Calculated properties

crystal	space group	system	method	result	measured
Zn₂MgS₂Te	P3m1	-	GGA-PBEsol	mean linear thermal expansion coefficient at 300 K 6.606 10⁻⁶/K; thermal expansion coefficient across the c axis at 300 K 7.638 10⁻⁶/K; thermal expansion coefficient along the c axis at 300 K 4.543 10⁻⁶/K; mean Grüneisen parameter at 300 K 0.714; heat capacity at constant pressure at 300 K 138.36 J/(mol K); entropy at 298.15 K 196.08 J/(mol K)	-
rock-salt MgS	Fm-3m	at 15 GPa	GGA-PBE	mean linear thermal expansion coefficient at 300 K 7.863 10⁻⁶/K; mean Grüneisen parameter at 300 K 1.337; heat capacity at constant pressure at 300 K 43.18 J/(mol K); entropy at 298.15 K 42.24 J/(mol K)	MgS (Fm-3m) at ambient pressure: heat capacity 45.6 J/(mol K) (298 K), standard entropy 50.33 J/(mol K) (298.15 K); MgS (cubic, Fm-3m) at ambient pressure: linear thermal expansion coefficient 14.6 10⁻⁶/K
D022 Al₃Ta	-	-	GGA-PBEsol	mean linear thermal expansion coefficient at 300 K 8.781 10⁻⁶/K; mean Grüneisen parameter at 300 K 1.563; heat capacity at constant pressure at 300 K 89.28 J/(mol K); entropy at 298.15 K 96.16 J/(mol K)	linear thermal expansion coefficient 11.7 10⁻⁶/K
rock-salt RbI	Fm3̄m	-	GGA-PBEsol	mean linear thermal expansion coefficient at 300 K 41.50 10⁻⁶/K; mean Grüneisen parameter at 300 K 1.625; heat capacity at constant pressure at 300 K 52.56 J/(mol K); entropy at 298.15 K 118.22 J/(mol K)	linear thermal expansion coefficient 39.5 10⁻⁶/K (300 K), Grüneisen parameter 1.51 (NaCl structure, 298 K, thermodynamic), heat capacity 53.18 J/(mol K) (298 K), standard entropy 118.4 J/(mol K) (B1, 298.15 K)